LiCo6Ge6 (P6/mmm) by DFT-r2SCAN -> elastic stiffness constant C11 290 GPa, elastic stiffness constant C12 86.2 GPa, elastic stiffness constant C13 109 GPa, elastic stiffness constant C33 381 GPa, elastic stiffness constant C44 102 GPa
Ag(111) [Fm-3m]/Ba2OTe(001) [P4/nmm] junction by r2SCAN+rVV10 (remark: this method failed a lab check: work of separation) -> work of separation per unit area 0.690 J/m2
hexagonal LaHf3As4 (P63/mmc, no. 194) by r2SCAN+rVV10 -> E_f -1.2 eV atom⁻¹
Cs2LiMnS4 (Fddd) by r2SCAN+rVV10 -> E_hull 92 meV per atom, cohesion energy 3.50 eV atom⁻¹, mass per unit volume 3.27 g/cm³
orthorhombic Ce(AsO4)F (Pnma, no. 62) by DFT-r2SCAN -> electron DOS effective mass 36 m_e, N_C (300 K) 5.4e+21 per cm³, gap to the next-higher conduction band 0.00 eV, hole effective mass m_h* 3.3 m_e, density-of-states mass m_d* for holes 3.1 m_e, N_v at 300 K 1.4e+20 per cm³
monoclinic MgAsS3 (C2/m, no. 12), valence-band holes by r2SCAN with spin–orbit coupling -> maximum power factor per unit relaxation time (PF/τ) at 300 K 26 ×10¹⁰ W/(m K² s), maximum power factor per unit relaxation time (PF/τ) at 600 K 37 ×10¹⁰ W/(m K² s), maximum power factor per unit relaxation time (PF/τ) at 900 K 40 ×10¹⁰ W/(m K² s)
orthorhombic MgGe2O5 (Cmcm, no. 63) by r2SCAN+D3(BJ)-ATM -> orientationally averaged electronic relative permittivity ε_r,∞ 3.507, n_∞ (orientational average) 1.873
orthorhombic ScYN2 (Pmmm, no. 47) by TASK -> calculated E_g (direct) 0.891 eV
Na3Sc(PO4)2 (C2/m) by DFT-r2SCAN -> electron DOS effective mass 4.2 m_e, N_C (300 K) 2.2e+20 per cm³, gap to the next-higher conduction band 0.16 eV, hole effective mass m_h* 3.3 m_e, density-of-states mass m_d* for holes 4.1 m_e, N_v at 300 K 2.1e+20 per cm³
orthorhombic Ta5V3N8 (Amm2, no. 38) by MACE-MPA-0 (machine-learned potential) -> Hill-averaged shear modulus G_H 161.2 GPa, VRH-averaged elastic modulus E 409.5 GPa, Hill-averaged Poisson ratio 0.270, isotropic aggregate V_P 6.472 km s⁻¹, polycrystalline transverse sound velocity 3.632 km s⁻¹, Debye temperature from elastic constants 559.8 K
hexagonal Y3RhIr2In3 (P-62m, no. 189) by DFT-r2SCAN -> Im ε_inter at ħω = 0.5 eV 92, Im ε_inter at ħω = 0.75 eV 65, Im ε_inter at ħω = 1 eV 30, Im ε_inter at ħω = 1.25 eV 28, Im ε_inter at ħω = 1.5 eV 22, Im ε_inter at ħω = 2 eV 13
cubic Ca5Pd6Si6 (Im-3m, no. 229) by DFT-r2SCAN -> nearest-neighbour Si–Si distance 2.48 Å, nearest-neighbour bond length d(Pd–Si) 2.50 Å, nearest-neighbour bond length d(Ca–Pd) 3.07 Å, nearest-neighbour bond length d(Ca–Si) 3.10 Å